compound; symmetry; system; method; remark; result
β-Ca2SiO4; -; electrons in the conduction band; r2SCAN+SOC; -; "Seebeck coefficient at 300 K and a carrier concentration of 1e+18 cm⁻³ -409 μV/K; Seebeck coefficient at 300 K and a carrier concentration of 1e+19 cm⁻³ -218 μV/K; Seebeck coefficient at 300 K and a carrier concentration of 1e+20 cm⁻³ -71 μV/K"
Ba6OSe3S2; C2/m; p-type conduction; r2SCAN+SOC; -; "Seebeck coefficient at 300 K and a carrier concentration of 1e+18 cm⁻³ 510 μV/K; Seebeck coefficient at 300 K and a carrier concentration of 1e+19 cm⁻³ 319 μV/K; Seebeck coefficient at 300 K and a carrier concentration of 1e+20 cm⁻³ 168 μV/K; Seebeck coefficient at 300 K and a carrier concentration of 1e+21 cm⁻³ 86 μV/K"
BaYAgSe2S; Cmcm; p-type conduction; r2SCAN+SOC; -; "Seebeck coefficient at 300 K and a carrier concentration of 1e+18 cm⁻³ 442 μV/K; Seebeck coefficient at 300 K and a carrier concentration of 1e+19 cm⁻³ 253 μV/K; Seebeck coefficient at 300 K and a carrier concentration of 1e+20 cm⁻³ 115 μV/K; Seebeck coefficient at 300 K and a carrier concentration of 1e+21 cm⁻³ 46 μV/K"
Al2Si4O10(O2); P-1; holes; r2SCAN+SOC; The holes are so heavy that they may hop rather than move in bands, which the calculation assumes; "Seebeck coefficient at 300 K and a carrier concentration of 1e+18 cm⁻³ 780 μV/K; Seebeck coefficient at 300 K and a carrier concentration of 1e+19 cm⁻³ 581 μV/K; Seebeck coefficient at 300 K and a carrier concentration of 1e+20 cm⁻³ 382 μV/K; Seebeck coefficient at 300 K and a carrier concentration of 1e+21 cm⁻³ 175 μV/K"
DyAsS; Pnma; electrons in the conduction band; r2SCAN+SOC; The undoped crystal's own electrons and holes change the coefficient by 10 μV/K or more up to 10¹⁹ per cm³ at 300 K, up to 10²⁰ at 600 K and up to 10²⁰ at 900 K, and the second set's often at heavier doping and lower temperature too. Those values hang on the gap, and on giving electrons and holes the same relaxation time. r2SCAN usually makes a gap too narrow. In the DFT code and without spin-orbit coupling, HSE06 gives these bands a gap of 0.03 eV; "Seebeck coefficient at 300 K and a carrier concentration of 1e+18 cm⁻³ -127 μV/K; Seebeck coefficient at 300 K and a carrier concentration of 1e+19 cm⁻³ -239 μV/K; Seebeck coefficient at 300 K and a carrier concentration of 1e+20 cm⁻³ -110 μV/K; Seebeck coefficient at 300 K and a carrier concentration of 1e+21 cm⁻³ -20 μV/K"
Ba3ZnON2; P4/mmm; electrons in the conduction band; r2SCAN+SOC; The undoped crystal's own electrons and holes change the coefficient by 10 μV/K or more up to 10¹⁸ per cm³ at 600 K and up to 10¹⁹ at 900 K, and the second set's often at heavier doping and lower temperature too. Those values hang on the gap, and on giving electrons and holes the same relaxation time. r2SCAN usually makes a gap too narrow. HSE06 gives these bands a gap of 1.21 eV; "Seebeck coefficient at 300 K and a carrier concentration of 1e+18 cm⁻³ -496 μV/K; Seebeck coefficient at 300 K and a carrier concentration of 1e+19 cm⁻³ -302 μV/K; Seebeck coefficient at 300 K and a carrier concentration of 1e+20 cm⁻³ -132 μV/K; Seebeck coefficient at 300 K and a carrier concentration of 1e+21 cm⁻³ -39 μV/K"
YbGa2; P6_3/mmc; p-type conduction; r2SCAN+SOC; The undoped crystal's own electrons and holes change the coefficient by 10 μV/K or more up to 10²¹ per cm³ at 300 K, up to 10²¹ at 600 K and up to 10²¹ at 900 K, and the second set's often at heavier doping and lower temperature too. Those values, of which some even have their sign reversed, hang on the overlap, and on giving electrons and holes the same relaxation time. r2SCAN can close a real gap; "Seebeck coefficient at 300 K and a carrier concentration of 1e+18 cm⁻³ -59 μV/K; Seebeck coefficient at 300 K and a carrier concentration of 1e+19 cm⁻³ -59 μV/K; Seebeck coefficient at 300 K and a carrier concentration of 1e+20 cm⁻³ -60 μV/K; Seebeck coefficient at 300 K and a carrier concentration of 1e+21 cm⁻³ -68 μV/K"
Sr6P3N; R-3; electrons; HSE06+SOC; -; "Seebeck coefficient at 300 K and a carrier concentration of 1e+18 cm⁻³ -318 μV/K; Seebeck coefficient at 300 K and a carrier concentration of 1e+19 cm⁻³ -140 μV/K; Seebeck coefficient at 300 K and a carrier concentration of 1e+20 cm⁻³ -38 μV/K"
CaSc2O4; Pnma; electrons in the conduction band; HSE06+SOC; -; "Seebeck coefficient at 300 K and a carrier concentration of 1e+18 cm⁻³ -497 μV/K; Seebeck coefficient at 300 K and a carrier concentration of 1e+19 cm⁻³ -301 μV/K; Seebeck coefficient at 300 K and a carrier concentration of 1e+20 cm⁻³ -129 μV/K; Seebeck coefficient at 300 K and a carrier concentration of 1e+21 cm⁻³ -33 μV/K"
Ag4ZrSe4; I-42m; p-type conduction; r2SCAN+SOC; -; "Seebeck coefficient at 300 K and a carrier concentration of 1e+18 cm⁻³ 594 μV/K; Seebeck coefficient at 300 K and a carrier concentration of 1e+19 cm⁻³ 397 μV/K; Seebeck coefficient at 300 K and a carrier concentration of 1e+20 cm⁻³ 216 μV/K; Seebeck coefficient at 300 K and a carrier concentration of 1e+21 cm⁻³ 85 μV/K"
AgGaTeSe; I2_12_12_1; p-type conduction; HSE06+SOC; -; "Seebeck coefficient at 300 K and a carrier concentration of 1e+18 cm⁻³ 403 μV/K; Seebeck coefficient at 300 K and a carrier concentration of 1e+19 cm⁻³ 230 μV/K; Seebeck coefficient at 300 K and a carrier concentration of 1e+20 cm⁻³ 115 μV/K; Seebeck coefficient at 300 K and a carrier concentration of 1e+21 cm⁻³ 41 μV/K"
AuGa5Te8; C2; p-type conduction; r2SCAN+SOC; The undoped crystal's own electrons and holes change the coefficient by 10 μV/K or more up to 10¹⁸ per cm³ at 300 K, up to 10¹⁹ at 600 K and up to 10²⁰ at 900 K, and the second set's often at heavier doping and lower temperature too. Those values, of which some even have their sign reversed, hang on the gap, and on giving electrons and holes the same relaxation time. r2SCAN usually makes a gap too narrow. HSE06 gives these bands a gap of 0.44 eV; "Seebeck coefficient at 300 K and a carrier concentration of 1e+18 cm⁻³ 191 μV/K; Seebeck coefficient at 300 K and a carrier concentration of 1e+19 cm⁻³ 220 μV/K; Seebeck coefficient at 300 K and a carrier concentration of 1e+20 cm⁻³ 121 μV/K; Seebeck coefficient at 300 K and a carrier concentration of 1e+21 cm⁻³ 29 μV/K"
SrCuScSe2S; Cmcm; electrons in the conduction band; r2SCAN+SOC; The undoped crystal's own electrons and holes change the coefficient by 10 μV/K or more up to 10¹⁸ per cm³ at 900 K, and the second set's often at heavier doping and lower temperature too. Those values hang on the gap, and on giving electrons and holes the same relaxation time. r2SCAN usually makes a gap too narrow. HSE06 gives these bands a gap of 1.57 eV; "Seebeck coefficient at 300 K and a carrier concentration of 1e+18 cm⁻³ -452 μV/K; Seebeck coefficient at 300 K and a carrier concentration of 1e+19 cm⁻³ -259 μV/K; Seebeck coefficient at 300 K and a carrier concentration of 1e+20 cm⁻³ -99 μV/K; Seebeck coefficient at 300 K and a carrier concentration of 1e+21 cm⁻³ -33 μV/K"
Ag2CO3; P21/m; holes; r2SCAN+SOC; The undoped crystal's own electrons and holes change the coefficient by 10 μV/K or more up to 10¹⁸ per cm³ at 600 K and up to 10¹⁹ at 900 K, and the second set's often at heavier doping and lower temperature too. Those values hang on the gap, and on giving electrons and holes the same relaxation time. r2SCAN usually makes a gap too narrow. HSE06 gives these bands a gap of 1.87 eV; "Seebeck coefficient at 300 K and a carrier concentration of 1e+18 cm⁻³ 635 μV/K; Seebeck coefficient at 300 K and a carrier concentration of 1e+19 cm⁻³ 437 μV/K; Seebeck coefficient at 300 K and a carrier concentration of 1e+20 cm⁻³ 246 μV/K; Seebeck coefficient at 300 K and a carrier concentration of 1e+21 cm⁻³ 83 μV/K"
Pb2Se5; P1; electrons in the conduction band; r2SCAN+SOC; The undoped crystal's own electrons and holes change the coefficient by 10 μV/K or more up to 10¹⁸ per cm³ at 300 K, up to 10¹⁹ at 600 K and up to 10²⁰ at 900 K, and the second set's often at heavier doping and lower temperature too. Those values hang on the gap, and on giving electrons and holes the same relaxation time. r2SCAN usually makes a gap too narrow. HSE06 gives these bands a gap of 0.59 eV; "Seebeck coefficient at 300 K and a carrier concentration of 1e+18 cm⁻³ -488 μV/K; Seebeck coefficient at 300 K and a carrier concentration of 1e+19 cm⁻³ -328 μV/K; Seebeck coefficient at 300 K and a carrier concentration of 1e+20 cm⁻³ -162 μV/K; Seebeck coefficient at 300 K and a carrier concentration of 1e+21 cm⁻³ -30 μV/K"
Th3P4; I-43d; electrons in the conduction band; HSE06+SOC; -; "Seebeck coefficient at 300 K and a carrier concentration of 1e+18 cm⁻³ -394 μV/K; Seebeck coefficient at 300 K and a carrier concentration of 1e+19 cm⁻³ -204 μV/K; Seebeck coefficient at 300 K and a carrier concentration of 1e+20 cm⁻³ -66 μV/K; Seebeck coefficient at 300 K and a carrier concentration of 1e+21 cm⁻³ -21 μV/K"
ordered Ga0.125Al0.875N; Cm; p-type conduction; r2SCAN+SOC; -; "Seebeck coefficient at 300 K and a carrier concentration of 1e+18 cm⁻³ 551 μV/K; Seebeck coefficient at 300 K and a carrier concentration of 1e+19 cm⁻³ 354 μV/K; Seebeck coefficient at 300 K and a carrier concentration of 1e+20 cm⁻³ 170 μV/K; Seebeck coefficient at 300 K and a carrier concentration of 1e+21 cm⁻³ 77 μV/K"
Sc4OsCl4; C2/c; electrons in the conduction band; r2SCAN+SOC; "The undoped crystal's own electrons and holes change the coefficient by 10 μV/K or more up to 10¹⁹ per cm³ at 600 K and up to 10²⁰ at 900 K, and the second set's often at heavier doping and lower temperature too. Those values, of which some even have their sign reversed, hang on the gap, and on giving electrons and holes the same relaxation time. r2SCAN usually makes a gap too narrow. HSE06 gives these bands a gap of 1.30 eV; The electrons are so heavy that they may hop rather than move in bands, which the calculation assumes"; "Seebeck coefficient at 300 K and a carrier concentration of 1e+18 cm⁻³ -720 μV/K; Seebeck coefficient at 300 K and a carrier concentration of 1e+19 cm⁻³ -523 μV/K; Seebeck coefficient at 300 K and a carrier concentration of 1e+20 cm⁻³ -328 μV/K; Seebeck coefficient at 300 K and a carrier concentration of 1e+21 cm⁻³ -150 μV/K"
ZnC8O4F4·4H2O; P-1; p-type conduction; HSE06+SOC; The holes are so heavy that they may hop rather than move in bands, which the calculation assumes; "Seebeck coefficient at 300 K and a carrier concentration of 1e+18 cm⁻³ 753 μV/K; Seebeck coefficient at 300 K and a carrier concentration of 1e+19 cm⁻³ 554 μV/K; Seebeck coefficient at 300 K and a carrier concentration of 1e+20 cm⁻³ 355 μV/K; Seebeck coefficient at 300 K and a carrier concentration of 1e+21 cm⁻³ 149 μV/K"
ordered In0.75Al0.25Sb; I-42m; electrons in the conduction band; HSE06+SOC; -; "Seebeck coefficient at 300 K and a carrier concentration of 1e+18 cm⁻³ -125 μV/K; Seebeck coefficient at 300 K and a carrier concentration of 1e+19 cm⁻³ -46 μV/K; Seebeck coefficient at 300 K and a carrier concentration of 1e+20 cm⁻³ -64 μV/K"
TaSiAs; P4/nmm; p-type conduction; r2SCAN+SOC; The undoped crystal's own electrons and holes change the coefficient by 10 μV/K or more up to 10²¹ per cm³ at 300 K, up to 10²¹ at 600 K and up to 10²¹ at 900 K, and the second set's often at heavier doping and lower temperature too. Those values hang on the overlap, and on giving electrons and holes the same relaxation time. r2SCAN can close a real gap. HSE06 gives these bands no gap; "Seebeck coefficient at 300 K and a carrier concentration of 1e+18 cm⁻³ 4 μV/K; Seebeck coefficient at 300 K and a carrier concentration of 1e+19 cm⁻³ 4 μV/K; Seebeck coefficient at 300 K and a carrier concentration of 1e+20 cm⁻³ 6 μV/K; Seebeck coefficient at 300 K and a carrier concentration of 1e+21 cm⁻³ 15 μV/K"
RbCdZrF7; Cmcm; electrons in the conduction band; r2SCAN+SOC; -; "Seebeck coefficient at 300 K and a carrier concentration of 1e+18 cm⁻³ -432 μV/K; Seebeck coefficient at 300 K and a carrier concentration of 1e+19 cm⁻³ -239 μV/K; Seebeck coefficient at 300 K and a carrier concentration of 1e+20 cm⁻³ -84 μV/K"
BaYAuSe3; Cmcm; electrons in the conduction band; HSE06+SOC; -; "Seebeck coefficient at 300 K and a carrier concentration of 1e+18 cm⁻³ -487 μV/K; Seebeck coefficient at 300 K and a carrier concentration of 1e+19 cm⁻³ -292 μV/K; Seebeck coefficient at 300 K and a carrier concentration of 1e+20 cm⁻³ -124 μV/K; Seebeck coefficient at 300 K and a carrier concentration of 1e+21 cm⁻³ -33 μV/K"
Zn8TeSe7; F-43m; holes; r2SCAN+SOC; -; "Seebeck coefficient at 300 K and a carrier concentration of 1e+18 cm⁻³ 487 μV/K; Seebeck coefficient at 300 K and a carrier concentration of 1e+19 cm⁻³ 292 μV/K; Seebeck coefficient at 300 K and a carrier concentration of 1e+20 cm⁻³ 122 μV/K; Seebeck coefficient at 300 K and a carrier concentration of 1e+21 cm⁻³ 40 μV/K"
YHfF7; P2_1; p-type conduction; r2SCAN+SOC; The holes are so heavy that they may hop rather than move in bands, which the calculation assumes; "Seebeck coefficient at 300 K and a carrier concentration of 1e+18 cm⁻³ 762 μV/K; Seebeck coefficient at 300 K and a carrier concentration of 1e+19 cm⁻³ 563 μV/K; Seebeck coefficient at 300 K and a carrier concentration of 1e+20 cm⁻³ 364 μV/K; Seebeck coefficient at 300 K and a carrier concentration of 1e+21 cm⁻³ 160 μV/K"
CaZn(SO4)2; C2/m; p-type conduction; HSE06+SOC; -; "Seebeck coefficient at 300 K and a carrier concentration of 1e+18 cm⁻³ 648 μV/K; Seebeck coefficient at 300 K and a carrier concentration of 1e+19 cm⁻³ 450 μV/K; Seebeck coefficient at 300 K and a carrier concentration of 1e+20 cm⁻³ 258 μV/K; Seebeck coefficient at 300 K and a carrier concentration of 1e+21 cm⁻³ 120 μV/K"
LiCa2C3H; P4/mbm; p-type conduction; r2SCAN+SOC; -; "Seebeck coefficient at 300 K and a carrier concentration of 1e+18 cm⁻³ 394 μV/K; Seebeck coefficient at 300 K and a carrier concentration of 1e+19 cm⁻³ 205 μV/K; Seebeck coefficient at 300 K and a carrier concentration of 1e+20 cm⁻³ 67 μV/K; Seebeck coefficient at 300 K and a carrier concentration of 1e+21 cm⁻³ 32 μV/K"
BeO; F-43m; electrons; HSE06+SOC; -; "Seebeck coefficient at 300 K and a carrier concentration of 1e+18 cm⁻³ -492 μV/K; Seebeck coefficient at 300 K and a carrier concentration of 1e+19 cm⁻³ -296 μV/K; Seebeck coefficient at 300 K and a carrier concentration of 1e+20 cm⁻³ -122 μV/K; Seebeck coefficient at 300 K and a carrier concentration of 1e+21 cm⁻³ -30 μV/K"
Ca3P2; C2/m; p-type conduction; r2SCAN+SOC; -; "Seebeck coefficient at 300 K and a carrier concentration of 1e+18 cm⁻³ 616 μV/K; Seebeck coefficient at 300 K and a carrier concentration of 1e+19 cm⁻³ 418 μV/K; Seebeck coefficient at 300 K and a carrier concentration of 1e+20 cm⁻³ 223 μV/K"
Au2AsP2; C2/m; p-type conduction; r2SCAN+SOC; The undoped crystal's own electrons and holes change the coefficient by 10 μV/K or more up to 10²⁰ per cm³ at 300 K, up to 10²⁰ at 600 K and up to 10²⁰ at 900 K, and the second set's often at heavier doping and lower temperature too. Those values, of which some even have their sign reversed, hang on the overlap, and on giving electrons and holes the same relaxation time. r2SCAN can close a real gap. HSE06 gives these bands no gap; "Seebeck coefficient at 300 K and a carrier concentration of 1e+18 cm⁻³ -3 μV/K; Seebeck coefficient at 300 K and a carrier concentration of 1e+19 cm⁻³ 1 μV/K; Seebeck coefficient at 300 K and a carrier concentration of 1e+20 cm⁻³ 47 μV/K; Seebeck coefficient at 300 K and a carrier concentration of 1e+21 cm⁻³ 26 μV/K"
Ge2OF4; Cc; p-type conduction; r2SCAN+SOC; The holes are so heavy that they may hop rather than move in bands, which the calculation assumes; "Seebeck coefficient at 300 K and a carrier concentration of 1e+18 cm⁻³ 711 μV/K; Seebeck coefficient at 300 K and a carrier concentration of 1e+19 cm⁻³ 512 μV/K; Seebeck coefficient at 300 K and a carrier concentration of 1e+20 cm⁻³ 315 μV/K; Seebeck coefficient at 300 K and a carrier concentration of 1e+21 cm⁻³ 133 μV/K"
La2Al4O9; Pbam; electrons in the conduction band; HSE06+SOC; -; "Seebeck coefficient at 300 K and a carrier concentration of 1e+18 cm⁻³ -474 μV/K; Seebeck coefficient at 300 K and a carrier concentration of 1e+19 cm⁻³ -280 μV/K; Seebeck coefficient at 300 K and a carrier concentration of 1e+20 cm⁻³ -131 μV/K; Seebeck coefficient at 300 K and a carrier concentration of 1e+21 cm⁻³ -74 μV/K"